First-principles data

Task: estimate the r²SCAN+rVV10 result for Ba7As4O (C2/m).
Answer: shear modulus 14.2 GPa, Young's modulus 36.7 GPa, Poisson ratio 0.29, density 4.90 g/cm³, hydrostatic bulk modulus 28.8 GPa and universal anisotropy index 1.3

Q: What does DFT-r2SCAN give for BaSr3Mg4 (P4/mmm)?
A: The unscreened plasma energy of free electrons is 3.84 eV, the least unscreened plasma energy over polarisations is 3.39 eV, the lowest plasmon is 7.98 eV, the plasmonic quality −ε1/ε2 at 633 nm is 0.28, the sunlight absorbed by an opaque piece is 36 % and the daylight through a 10 nm film is 36 %.

Q: What does DFT-r2SCAN give for monoclinic Ba2Bi2Si4O13 (C2/c)?
A: The isochoric specific heat at 298 K is 0.365 J/(g K).

Task: estimate the DFT-r2SCAN result for PdScF6 (P-1).
Answer: Curie Weiss temperature -14 K

Task: estimate the DFT-r2SCAN result for tetragonal LaIr2Zn4 (P4_2/mnm).
Answer: reflectance (450 nm) 55 %, reflectance (550 nm) 60 %, reflectance (633 nm) 56 % and reflectance (650 nm) 56 %

Q: What does DFT-r2SCAN give for tetragonal La2Rh4Sn3As (P-4m2)?
A: The field gradient Vzz (La) is -2.89 ×10²¹ V/m², the field gradient's asymmetry (La) is 0.18, the quadrupole coupling size (La) is 14.4 MHz, the highest NQR line (La) is 3.07 MHz, the field gradient Vzz (As) is -7.87 ×10²¹ V/m² and the field gradient's asymmetry (As) is 0.00.

Task: estimate the DFT-r2SCAN result for orthorhombic BaNb2O6 (Pmma).
Answer: field gradient Vzz (Ba) 5.98 ×10²¹ V/m², field gradient's asymmetry (Ba) 0.73, quadrupole coupling size (Ba) 34.1 MHz, highest NQR line (Ba) 18.5 MHz, field gradient Vzz (Nb) 7.86 ×10²¹ V/m² and field gradient's asymmetry (Nb) 0.16

Task: estimate the EAM (force field) result for monoclinic NiAg3 (C2/m).
Answer: volume 16 Å³ per atom